| crystal | space group | theory | result |
|---|---|---|---|
| GaCuGeTe₄ | I-4 | r2SCAN+rVV10 | average Bader volume of Cu 17.0 Å^3; average Bader volume of Ga 18.1 Å^3; average Bader volume of Ge 20.7 Å^3; average Bader volume of Te 36.7 Å^3 |
| intermetallic Mg₄PdGa | C2/c | r2SCAN meta-GGA | average Bader volume of Mg 8.9 Å^3; average Bader volume of Pd 38.2 Å^3; average Bader volume of Ga 47.6 Å^3 |
| intermetallic Ti₂Cr₃Co | R-3m | r2SCAN meta-GGA | average Bader volume of Ti 10.7 Å^3; average Bader volume of Cr 14.2 Å^3; average Bader volume of Co 15.9 Å^3 |
| intermetallic LiLa₄Cd₃ | I4/mmm | r2SCAN meta-GGA | average Bader volume of Li 4.3 Å^3; average Bader volume of La 30.7 Å^3; average Bader volume of Cd 38.3 Å^3 |
| intermetallic VW₆Mo | P4/mmm | r2SCAN meta-GGA | average Bader volume of V 10.1 Å^3; average Bader volume of W 16.6 Å^3; average Bader volume of Mo 14.5 Å^3 |
| palladium indium sulfide (Pd₈In₂S) | Immm | r2SCAN meta-GGA | average Bader volume of Pd 16.6 Å^3; average Bader volume of In 14.8 Å^3; average Bader volume of S 13.6 Å^3 |
| scandium telluride (ScTe) | P6₃/mmc | r2SCAN meta-GGA | average Bader volume of Sc 12.6 Å^3; average Bader volume of Te 38.2 Å^3 |
| intermetallic LaPt₃Sn | P4mm | r2SCAN meta-GGA | average Bader volume of La 20.8 Å^3; average Bader volume of Pt 21.9 Å^3; average Bader volume of Sn 20.8 Å^3 |
| CaCu3Al2 | P6/mmm | r2SCAN meta-GGA | average Bader volume of Ca 13.6 Å^3; average Bader volume of Cu 20.4 Å^3; average Bader volume of Al 10.8 Å^3 |
| VP₄O₁₂ | C2/m | r2SCAN+U | average Bader volume of V 6.8 Å^3; average Bader volume of P 3.0 Å^3; average Bader volume of O 16.6 Å^3 |
| TaIrSe4 | Pmn21 | r2SCAN+rVV10 | average Bader volume of Ir 16.7 Å^3; average Bader volume of Ta 12.7 Å^3; average Bader volume of Se 25.5 Å^3 |
| Ni₂GeP | Pbcm | r2SCAN meta-GGA | average Bader volume of Ni 10.9 Å^3; average Bader volume of Ge 15.3 Å^3; average Bader volume of P 14.9 Å^3 |
| lanthanum tin sulfide (LaSnS) | P4/nmm | r2SCAN+rVV10 | average Bader volume of La 21.8 Å^3; average Bader volume of Sn 29.7 Å^3; average Bader volume of S 27.9 Å^3 |
| UBr₂F₂ | C2/m | r2SCAN+rVV10 | average Bader volume of U 18.1 Å^3; average Bader volume of Br 39.8 Å^3; average Bader volume of F 16.0 Å^3 |
| intermetallic HfMn₄Sn | F-43m | r2SCAN meta-GGA | average Bader volume of Hf 15.4 Å^3; average Bader volume of Mn 14.3 Å^3; average Bader volume of Sn 22.0 Å^3 |
| CdCu₂Te₃O₈Cl₂ | P2/c | r2SCAN+U+rVV10 | average Bader volume of Cu 10.9 Å^3; average Bader volume of Cd 15.8 Å^3; average Bader volume of Te 18.7 Å^3; average Bader volume of Cl 28.8 Å^3; average Bader volume of O 13.8 Å^3 |
| Ti₅CSb₃ | P6₃/mcm | r2SCAN meta-GGA | average Bader volume of Ti 11.1 Å^3; average Bader volume of C 12.9 Å^3; average Bader volume of Sb 27.8 Å^3 |
| cesium lithium scandium iodide (CsLi₂ScI₆) | R-3 | r2SCAN+rVV10 | average Bader volume of Cs 40.1 Å^3; average Bader volume of Li 4.2 Å^3; average Bader volume of Sc 11.3 Å^3; average Bader volume of I 50.5 Å^3 |
| lithium strontium plutonium nitride (LiSrPu₂N₄) | Cmcm | r2SCAN meta-GGA | average Bader volume of Li 2.7 Å^3; average Bader volume of Sr 17.8 Å^3; average Bader volume of Pu 16.5 Å^3; average Bader volume of N 15.2 Å^3 |
| FeCu₂SiSe₄ | I-42m | r2SCAN meta-GGA | average Bader volume of Cu 14.9 Å^3; average Bader volume of Fe 14.8 Å^3; average Bader volume of Si 9.6 Å^3; average Bader volume of Se 28.6 Å^3 |
| intermetallic Sc₈AgGa₂ | C2/m | r2SCAN meta-GGA | average Bader volume of Sc 16.1 Å^3; average Bader volume of Ag 39.0 Å^3; average Bader volume of Ga 36.3 Å^3 |
| LaBiO2Cl2 | P4mm | r2SCAN meta-GGA | average Bader volume of La 18.4 Å^3; average Bader volume of Bi 19.0 Å^3; average Bader volume of O 12.5 Å^3; average Bader volume of Cl 26.5 Å^3 |
| intermetallic YFeCo₂ | R-3m | r2SCAN meta-GGA | average Bader volume of Y 14.6 Å^3; average Bader volume of Fe 14.1 Å^3; average Bader volume of Co 15.5 Å^3 |
| yttrium tin antimonide (Y₄SnSb₂) | I-42d | r2SCAN+rVV10 | average Bader volume of Y 18.1 Å^3; average Bader volume of Sn 41.4 Å^3; average Bader volume of Sb 40.9 Å^3 |